Computed values

Within r²SCAN, In6N3PAs2 [P31m] is found to have a lowest optical phonon at the zone centre (negative if imaginary) of 54.57 cm⁻¹.
NbSn2 [I4/mcm] was studied in PBEsol, where its lowest optical phonon at the zone centre (negative if imaginary) equals 92.45 cm⁻¹.
Within PBEsol, Sc4CNO2 [#139] is found to have a lowest optical phonon at the zone centre (negative if imaginary) of 259.8 cm⁻¹, a resistivity from phonons at 300 K (in the basal plane) of 15.12 μΩ cm, a resistivity from phonons at 300 K (along c) of 14.08 μΩ cm, an electron-phonon coupling constant λ of 0.264 and an electrons' mean free path at 300 K of 12.96 nm.
InAg8Au2Sb [#12] (under 2.5 GPa) was studied in PET-MAD-S 1.6 (machine-learned potential), where its lowest optical phonon at the zone centre (negative if imaginary) equals 54.64 cm⁻¹.
Within PBEsol, CsK2I3 [P-3m1] is found to have a lowest optical phonon at the zone centre (negative if imaginary) of 37.68 cm⁻¹.
AlCaAs [#139] was studied in HSE06, where its lowest optical phonon at the zone centre (negative if imaginary) equals 25.81 cm⁻¹.
W [#223] (ε_[110] = +1%, uniaxial) was studied in r²SCAN, where its lowest optical phonon at the zone centre (negative if imaginary) equals 98.98 cm⁻¹.
PtAu5 [Cmmm] was studied in HSE06, where its lowest optical phonon at the zone centre (negative if imaginary) equals 67.47 cm⁻¹.
Within r²SCAN, hexagonal close-packed Mg (under biaxial strain of +1% in the (0001) plane) (remark: doubtful: the k-mesh, or the interpolation on it, may be too coarse) is found to have a lowest optical phonon at the zone centre (negative if imaginary) of 135.2 cm⁻¹.
Within HSE06, AgPt6Mg [#225] is found to have a lowest optical phonon at the zone centre (negative if imaginary) of 92.53 cm⁻¹.
RuMoS4Cl [P4/nmm] was studied in r²SCAN+rVV10, where its lowest optical phonon at the zone centre (negative if imaginary) equals -85.26 cm⁻¹.
Within PET-OMAD-S (machine-learned potential), Rh3Ca2As [#166] (under biaxial strain of -1% in the (0001) plane) is found to have a lowest optical phonon at the zone centre (negative if imaginary) of 98.13 cm⁻¹.
AgSrPO4 [#82] was studied in r²SCAN, where its lowest optical phonon at the zone centre (negative if imaginary) equals 36.19 cm⁻¹, its mean electronic relative permittivity equals 2.624, its long-wavelength refractive index (mean over directions) equals 1.620 and its birefringence (extraordinary less ordinary index) equals -0.022.
ZnAg2SiO4 [#7] (ε_[001] = -1%, uniaxial) was studied in PBEsol, where its lowest optical phonon at the zone centre (negative if imaginary) equals 37.87 cm⁻¹.
C2H6Hg2O6S2 [#15] (under 6 GPa) was studied in MACE-MPA-0+D3(BJ) (machine-learned potential), where its lowest optical phonon at the zone centre (negative if imaginary) equals 31.16 cm⁻¹.
Ga2InTeSe2 [#156] was studied in r²SCAN+D3(BJ), where its lowest optical phonon at the zone centre (negative if imaginary) equals 14.71 cm⁻¹.
Within SevenNet-l3i5 (machine-learned potential), HfV3N2 [Amm2] (on the lattice of HfZr3N2) is found to have a lowest optical phonon at the zone centre (negative if imaginary) of -200.3 cm⁻¹.
AuCs3Br2 [#139] was studied in MACE-MPA-0 (machine-learned potential), where its lowest optical phonon at the zone centre (negative if imaginary) equals 17.82 cm⁻¹.
Within r²SCAN, YSc5AlN7 [R3m] is found to have a lowest optical phonon at the zone centre (negative if imaginary) of 86.93 cm⁻¹.
Within PBEsol, Be4GeSn [R-3m] is found to have a lowest optical phonon at the zone centre (negative if imaginary) of -62.31 cm⁻¹.
Within PET-OMat-S (machine-learned potential), Pd2PtSc [#123] (under 10 GPa) is found to have a lowest optical phonon at the zone centre (negative if imaginary) of 136.7 cm⁻¹.
Within PBEsol, Ca2AsP7 [P1] is found to have a lowest optical phonon at the zone centre (negative if imaginary) of 63.82 cm⁻¹.
Ga2HgSe2Te2 [#5] was studied in PET-OMat-S (machine-learned potential), where its lowest optical phonon at the zone centre (negative if imaginary) equals 38.34 cm⁻¹.
Within MACE-MPA-0 (machine-learned potential), Pt7Hf [#225] is found to have a lowest optical phonon at the zone centre (negative if imaginary) of 73.72 cm⁻¹.